{"compound": "tetragonal Na2ScRuO6", "space_group": "P4/mmm, no. 123", "system": "P4/mmm order with 33% unlike pairs", "method": "PET-OMat-S (machine-learned potential)", "energy difference ΔE with respect to the Fm-3m ordered configuration [meV/atom]": 147.7}